First-principles data

At the r2SCAN level, ZrPdAl2 in P4/mmm, tetragonal shows a resistivity–mean free path product along the worst axis of 16.3 ×10⁻¹⁶ Ω m². According to r2SCAN, Cu2Au7Al2 in C2/m, monoclinic has a resistivity–mean free path product along the worst axis of 15.5 ×10⁻¹⁶ Ω m². According to r2SCAN, BaSrNi4Sn2 in P-6m2 has a resistivity–mean free path product along the worst axis of 149 ×10⁻¹⁶ Ω m². According to r2SCAN, Mg2MnRhAs2 in Ibam, orthorhombic has a resistivity–mean free path product along the worst axis of 37.9 ×10⁻¹⁶ Ω m². According to r2SCAN, Ta3Mo3N4 in P4mm, tetragonal has a resistivity–mean free path product along the worst axis of 156 ×10⁻¹⁶ Ω m². According to r2SCAN, YPd2Si2 in I4/mmm, tetragonal has a resistivity–mean free path product along the worst axis of 14.7 ×10⁻¹⁶ Ω m². At the r2SCAN level, MnFeB in P-1, triclinic shows a resistivity–mean free path product along the worst axis of 30.9 ×10⁻¹⁶ Ω m². At the r2SCAN level, Ir2TaAl in P4/mmm, tetragonal shows a resistivity–mean free path product along the worst axis of 10.4 ×10⁻¹⁶ Ω m². At the r2SCAN level, Mg2IrCu3 in R-3m, rhombohedral shows a resistivity–mean free path product along the worst axis of 14.3 ×10⁻¹⁶ Ω m². According to r2SCAN, CaPt5Ge2 in Immm, orthorhombic has a resistivity–mean free path product along the worst axis of 28.9 ×10⁻¹⁶ Ω m². At the r2SCAN level, Pt8Zn2As in P4/mmm shows a resistivity–mean free path product along the worst axis of 12.1 ×10⁻¹⁶ Ω m². At the r2SCAN+rVV10 level, Sc4SnTe3 in I4/mmm, tetragonal shows a resistivity–mean free path product along the worst axis of 21.8 ×10⁻¹⁶ Ω m². At the r2SCAN level, In5Sn in R32 shows a resistivity–mean free path product along the worst axis of 9.34 ×10⁻¹⁶ Ω m². At the r2SCAN level, La2Pd5Cu2In in P4/mbm, tetragonal shows a resistivity–mean free path product along the worst axis of 33.0 ×10⁻¹⁶ Ω m². According to r2SCAN, Ca2La3Mg3 in Immm, orthorhombic has a resistivity–mean free path product along the worst axis of 62.0 ×10⁻¹⁶ Ω m² and a current spin polarization of 3 %. According to r2SCAN, AgV4S8 in C2/m, monoclinic has a resistivity–mean free path product along the worst axis of 267 ×10⁻¹⁶ Ω m². According to r2SCAN+U, MgW4O12 in P1, triclinic has a resistivity–mean free path product along the worst axis of 73.9 ×10⁻¹⁶ Ω m² and a current spin polarization of 35 %. At the r2SCAN level, Hf4PSe5 in C2/m, monoclinic shows a resistivity–mean free path product along the worst axis of 110 ×10⁻¹⁶ Ω m². At the r2SCAN level, Sc5RuAl4 in P4/mmm, tetragonal shows a resistivity–mean free path product along the worst axis of 25.8 ×10⁻¹⁶ Ω m². According to r2SCAN, V2Ru3Pt3 in Pmmm, orthorhombic has a resistivity–mean free path product along the worst axis of 16.5 ×10⁻¹⁶ Ω m². At the r2SCAN level, Ca2Cu5Zn5 in Pmmm shows a resistivity–mean free path product along the worst axis of 14.1 ×10⁻¹⁶ Ω m². According to r2SCAN, Co2Ni5Rh4 in C2/m has a resistivity–mean free path product along the worst axis of 14.2 ×10⁻¹⁶ Ω m² and a current spin polarization of 38 %. At the r2SCAN level, Hf4Ru2In5 in P2/m, monoclinic shows a resistivity–mean free path product along the worst axis of 26.7 ×10⁻¹⁶ Ω m². According to r2SCAN, LiPd2In in I4/mmm has a resistivity–mean free path product along the worst axis of 15.9 ×10⁻¹⁶ Ω m².